First-principles data

Mn6O5F7 (Amm2) was studied in r2SCAN+U, where its plasma frequency equals 1.50 eV, its r.m.s. Fermi speed equals 2.81 ×10⁵ m/s, its ρ0 × λ equals 69.6 ×10⁻¹⁶ Ω m², its min. plasma freq. equals 0.12 eV, its largest principal plasma frequency equals 2.03 eV and its ρλ product along the best axis equals 34.1 ×10⁻¹⁶ Ω m². HgTe3 (C2) was studied in r²SCAN, where its bulk modulus B0 equals 16 GPa. the cesium barium osmium oxide Cs₂BaOs₃O₁₂ (R3̄m, rhombohedral) was studied in r²SCAN, where its CIE L* equals 52, its a* (CIELAB colour) equals 1, its b* coordinate in CIELAB colour space equals -20 and its C* value in CIELAB color space equals 20. the lanthanum aluminum germanide La₃AlGe₃ (Imm2, orthorhombic) was studied in r²SCAN, where its La 5d projected DOS at the Fermi level (states/eV per La atom) equals 0.62, its La 4f projected DOS at the Fermi level (states/eV per La atom) equals 0.086, its Al 3p projected DOS at the Fermi level (states/eV per Al atom) equals 0.17, its Ge 4s projected DOS at the Fermi level (states/eV per Ge atom) equals 0.035 and its Ge 4p projected DOS at the Fermi level (states/eV per Ge atom) equals 0.20. sulvanite Cu3NbTe4 (P-43m) was studied in r2SCAN+rVV10 and r2SCAN, where its maximum longitudinal piezoelectric coefficient e33* equals 0.11 C/m2, its highest longitudinal piezoelectric charge constant d equals 2.2 pC/N, its largest shear component of the piezoelectric strain tensor equals 3.9 pC/N, its hydrostatic piezoelectric strain coefficient (magnitude) equals 0.0 pC/N, its largest longitudinal piezoelectric voltage constant equals 25.8 mV m/N and its maximum k_t² equals 0.2 %. Within r²SCAN, the Ni-Hf-Sn compound Ni₂HfSn (P6₃/mmc, hexagonal) is found to have an abs. cross section per particle volume (small sphere in water, 400–700 nm) of 12 μm²/μm³ and an abs. cross section per particle volume (small sphere in water, 700–1350 nm) of 5.9 μm²/μm³. Within r²SCAN, the scandium iron phosphide ScFe₄P₁₂ (Im3̄, cubic) is found to have an avg. Bader charge (Sc) of 1.72 e, an avg. Bader charge (Fe) of 0.26 e and an avg. Bader charge (P) of -0.23 e. Within r²SCAN, the hafnium titanium silver nitride HfTi₂AgN (P4/mmm, tetragonal) is found to have a N(EF) including spin-orbit coupling of 0.42 per eV per atom. Within HSE, the potassium strontium antimonide KSrSb (P4/nmm, tetragonal) is found to have a calculated electronic band gap of 1.79 eV. Within r²SCAN, the zirconium iron boride ZrFe₄B₂ (P4₂/mnm, tetragonal) is found to have a Zr 4d electron count per atom (filled states) of 3.1, a band center ε_4d − EF of occupied Zr states of -2.71 eV, a Fe 3d electron count per atom (filled states) of 6.7, a band center ε_3d − EF of occupied Fe states of -2.73 eV, a B 2p electron count per atom (filled states) of 2.8 and a band center ε_2p − EF of occupied B states of -3.73 eV. the barium strontium iron oxide BaSr₂FeO₅ (Immm, orthorhombic) was studied in r2SCAN+U, where its elastic stiffness C44 equals 12.2 GPa, its elastic stiffness C55 equals 59.2 GPa and its elastic stiffness C66 equals 37.8 GPa. the magnesium ruthenium selenide MgRu₂Se₅ (Cmc2₁, orthorhombic) was studied in r2SCAN+rVV10, where its density ρ equals 6.83 g/cm^3, its ΔE vs. competing phases equals 57 meV atom⁻¹ and its energy of cohesion equals 4.31 eV/atom. the zirconium tantalum telluride Zr₂TaTe₆ (C2/m, monoclinic) was studied in r2SCAN+rVV10, where its CIE L* equals 62, its a* (CIELAB colour) equals 10, its b* coordinate in CIELAB colour space equals 4 and its C* value in CIELAB color space equals 11. Within r2SCAN+rVV10, ZnSiAsP (I2₁2₁2₁, orthorhombic) is found to have a density ρ of 4.14 g/cm^3, a ΔE vs. competing phases of 8 meV atom⁻¹ and an energy of cohesion of 3.60 eV/atom. AuGeS (Pmn2₁, orthorhombic) was studied in r²SCAN, where its magnitude of e²qQ/h at the S site equals 9.79 MHz and its highest nuclear quadrupole resonance frequency of sulfur equals 5.25 MHz. LiAgSiS₃ (Cc, monoclinic) was studied in HSE, where its calculated Eg^dir equals 3.67 eV.